{"compound": "CsLaPo2", "space_group": "R-3m", "method": "r2SCAN+rVV10", "EFG Vzz (Cs) [×10²¹ V/m²]": -6.97, "(Vxx − Vyy)/Vzz at the Cs site": 0.00, "Cs quadrupolar coupling constant CQ (absolute value) [MHz]": 0.578, "highest NQR transition frequency for Cs [MHz]": 0.124, "EFG Vzz (La) [×10²¹ V/m²]": 1.50, "(Vxx − Vyy)/Vzz at the La site": 0.00}
{"compound": "YWGe3", "space_group": "P6_3/mmc, No. 194", "method": "r²SCAN", "EFG Vzz (Y) [×10²¹ V/m²]": -2.18, "(Vxx − Vyy)/Vzz at the Y site": 0.00, "EFG Vzz (W) [×10²¹ V/m²]": -17.6, "(Vxx − Vyy)/Vzz at the W site": 0.00, "EFG Vzz (Ge) [×10²¹ V/m²]": 5.30, "(Vxx − Vyy)/Vzz at the Ge site": 0.02}
{"compound": "SbO2F", "space_group": "C2/c, No. 15", "method": "r²SCAN", "EFG Vzz (Sb) [×10²¹ V/m²]": 37.0, "(Vxx − Vyy)/Vzz at the Sb site": 0.05, "Sb quadrupolar coupling constant CQ (absolute value) [MHz]": 486, "highest NQR transition frequency for Sb [MHz]": 146, "EFG Vzz (O) [×10²¹ V/m²]": 14.5, "(Vxx − Vyy)/Vzz at the O site": 0.56}
{"compound": "BaGeP", "space_group": "Pmma, No. 51", "method": "r2SCAN+rVV10", "EFG Vzz (Ba) [×10²¹ V/m²]": 8.71, "(Vxx − Vyy)/Vzz at the Ba site": 0.65, "Ba quadrupolar coupling constant CQ (absolute value) [MHz]": 49.7, "highest NQR transition frequency for Ba [MHz]": 26.5, "EFG Vzz (Ge) [×10²¹ V/m²]": -15.5, "(Vxx − Vyy)/Vzz at the Ge site": 0.29}
{"compound": "Hf2Mo3B4", "space_group": "Pnma, No. 62", "method": "r²SCAN", "EFG Vzz (Hf) [×10²¹ V/m²]": 15.1, "(Vxx − Vyy)/Vzz at the Hf site": 0.32, "Hf quadrupolar coupling constant CQ (absolute value) [MHz]": 1232, "highest NQR transition frequency for Hf [MHz]": 261}
{"compound": "CsRe6S8Br3", "space_group": "P2_1/c, No. 14", "method": "r²SCAN", "EFG Vzz (Cs) [×10²¹ V/m²]": -4.72, "(Vxx − Vyy)/Vzz at the Cs site": 0.34, "Cs quadrupolar coupling constant CQ (absolute value) [MHz]": 0.391, "highest NQR transition frequency for Cs [MHz]": 0.083}
{"compound": "Hf2ZrNi4As4", "space_group": "Pm, No. 6", "method": "r²SCAN", "EFG Vzz (Zr) [×10²¹ V/m²]": -3.55, "(Vxx − Vyy)/Vzz at the Zr site": 0.20, "Zr quadrupolar coupling constant CQ (absolute value) [MHz]": 15.1, "highest NQR transition frequency for Zr [MHz]": 4.49}
{"compound": "LaPd3Ga4", "space_group": "P4/mmm, No. 123", "method": "r²SCAN", "EFG Vzz (La) [×10²¹ V/m²]": 7.50, "(Vxx − Vyy)/Vzz at the La site": 0.00, "La quadrupolar coupling constant CQ (absolute value) [MHz]": 37.4, "highest NQR transition frequency for La [MHz]": 8.01, "EFG Vzz (Ga) [×10²¹ V/m²]": -3.22, "(Vxx − Vyy)/Vzz at the Ga site": 0.70}
{"compound": "Li4P2O8·4H2O", "space_group": "P2_1/c, No. 14", "method": "r²SCAN", "EFG Vzz (P) [×10²¹ V/m²]": 5.76, "(Vxx − Vyy)/Vzz at the P site": 0.18}
{"compound": "CoGa2Al6", "space_group": "P-62m, No. 189", "method": "r²SCAN", "EFG Vzz (Co) [×10²¹ V/m²]": 2.77, "(Vxx − Vyy)/Vzz at the Co site": 0.00, "Co quadrupolar coupling constant CQ (absolute value) [MHz]": 28.2, "highest NQR transition frequency for Co [MHz]": 6.03, "EFG Vzz (Ga) [×10²¹ V/m²]": 6.70, "(Vxx − Vyy)/Vzz at the Ga site": 0.00}
{"compound": "HfRhPtCu", "space_group": "Pmmm", "method": "r²SCAN", "EFG Vzz (Rh) [×10²¹ V/m²]": -9.82, "(Vxx − Vyy)/Vzz at the Rh site": 0.69}
{"compound": "Rh5Pt6In", "space_group": "Cmmm", "method": "r²SCAN", "EFG Vzz (In) [×10²¹ V/m²]": 1.69, "(Vxx − Vyy)/Vzz at the In site": 0.96, "In quadrupolar coupling constant CQ (absolute value) [MHz]": 31.6, "highest NQR transition frequency for In [MHz]": 4.86}
{"compound": "NH3BH3", "space_group": "Pmn21", "method": "r2SCAN+rVV10", "EFG Vzz (N) [×10²¹ V/m²]": -2.77, "(Vxx − Vyy)/Vzz at the N site": 0.24, "N quadrupolar coupling constant CQ (absolute value) [MHz]": 1.37, "highest NQR transition frequency for N [MHz]": 1.11, "EFG Vzz (B) [×10²¹ V/m²]": 1.43, "(Vxx − Vyy)/Vzz at the B site": 0.07}
{"compound": "Ti2CrIr", "space_group": "P4/mmm, No. 123", "method": "r²SCAN", "EFG Vzz (Ti) [×10²¹ V/m²]": 1.33, "(Vxx − Vyy)/Vzz at the Ti site": 0.79, "Ti quadrupolar coupling constant CQ (absolute value) [MHz]": 7.93, "highest NQR transition frequency for Ti [MHz]": 1.58, "EFG Vzz (Cr) [×10²¹ V/m²]": -2.84, "(Vxx − Vyy)/Vzz at the Cr site": 0.00}
{"compound": "NaCdZn2F7", "space_group": "Imma, No. 74", "method": "r²SCAN", "EFG Vzz (Na) [×10²¹ V/m²]": -0.78, "(Vxx − Vyy)/Vzz at the Na site": 0.23, "Na quadrupolar coupling constant CQ (absolute value) [MHz]": 1.97, "highest NQR transition frequency for Na [MHz]": 0.992, "EFG Vzz (Cd) [×10²¹ V/m²]": -8.17, "(Vxx − Vyy)/Vzz at the Cd site": 0.43}
{"compound": "Y6Pd2N", "space_group": "P2_1/c, No. 14", "method": "r²SCAN", "EFG Vzz (N) [×10²¹ V/m²]": -0.50, "(Vxx − Vyy)/Vzz at the N site": 0.61, "N quadrupolar coupling constant CQ (absolute value) [MHz]": 0.249, "highest NQR transition frequency for N [MHz]": 0.224}
{"compound": "BaSc4O6", "space_group": "Cmcm", "method": "r²SCAN", "EFG Vzz (Ba) [×10²¹ V/m²]": -11.6, "(Vxx − Vyy)/Vzz at the Ba site": 0.50, "Ba quadrupolar coupling constant CQ (absolute value) [MHz]": 66.2, "highest NQR transition frequency for Ba [MHz]": 34.5}
{"compound": "Rb2LiPO4", "space_group": "Cmc2_1, No. 36", "method": "r²SCAN", "EFG Vzz (Li) [×10²¹ V/m²]": 0.188, "(Vxx − Vyy)/Vzz at the Li site": 0.45, "Li quadrupolar coupling constant CQ (absolute value) [MHz]": 0.182, "highest NQR transition frequency for Li [MHz]": 0.094, "EFG Vzz (P) [×10²¹ V/m²]": 0.61, "(Vxx − Vyy)/Vzz at the P site": 0.00}
{"compound": "Au5Al2Sn2", "space_group": "P-1", "method": "r²SCAN", "EFG Vzz (Al) [×10²¹ V/m²]": 1.94, "(Vxx − Vyy)/Vzz at the Al site": 0.58, "Al quadrupolar coupling constant CQ (absolute value) [MHz]": 6.89, "highest NQR transition frequency for Al [MHz]": 1.96, "EFG Vzz (Sn) [×10²¹ V/m²]": -8.14, "(Vxx − Vyy)/Vzz at the Sn site": 0.78}
{"compound": "BaSr5Ga4", "space_group": "C2/m", "method": "r²SCAN", "EFG Vzz (Ba) [×10²¹ V/m²]": 12.1, "(Vxx − Vyy)/Vzz at the Ba site": 0.92, "Ba quadrupolar coupling constant CQ (absolute value) [MHz]": 69.0, "highest NQR transition frequency for Ba [MHz]": 39.1}
{"compound": "Ti5TaAl2", "space_group": "Pbam, No. 55", "method": "r²SCAN", "EFG Vzz (Ta) [×10²¹ V/m²]": -8.71, "(Vxx − Vyy)/Vzz at the Ta site": 0.37, "Ta quadrupolar coupling constant CQ (absolute value) [MHz]": 668, "highest NQR transition frequency for Ta [MHz]": 141, "EFG Vzz (Al) [×10²¹ V/m²]": 0.10, "(Vxx − Vyy)/Vzz at the Al site": 0.82}
{"compound": "Tl2SrVCl6", "space_group": "R-3, No. 148", "method": "r2SCAN+U+rVV10", "EFG Vzz (V) [×10²¹ V/m²]": 0.103, "(Vxx − Vyy)/Vzz at the V site": 0.01, "V quadrupolar coupling constant CQ (absolute value) [MHz]": 0.129, "highest NQR transition frequency for V [MHz]": 0.028, "EFG Vzz (Cl) [×10²¹ V/m²]": 5.17, "(Vxx − Vyy)/Vzz at the Cl site": 0.10}
{"compound": "InTeS", "space_group": "Cmcm", "method": "r2SCAN+rVV10", "EFG Vzz (In) [×10²¹ V/m²]": 12.4, "(Vxx − Vyy)/Vzz at the In site": 0.17, "In quadrupolar coupling constant CQ (absolute value) [MHz]": 231, "highest NQR transition frequency for In [MHz]": 38.4, "EFG Vzz (Te) [×10²¹ V/m²]": 44.7, "(Vxx − Vyy)/Vzz at the Te site": 0.01}
{"compound": "K3NaCu2P2", "space_group": "Pm, No. 6", "method": "r²SCAN", "EFG Vzz (Na) [×10²¹ V/m²]": 0.88, "(Vxx − Vyy)/Vzz at the Na site": 0.50, "Na quadrupolar coupling constant CQ (absolute value) [MHz]": 2.22, "highest NQR transition frequency for Na [MHz]": 1.16, "EFG Vzz (Cu) [×10²¹ V/m²]": -9.97, "(Vxx − Vyy)/Vzz at the Cu site": 0.10}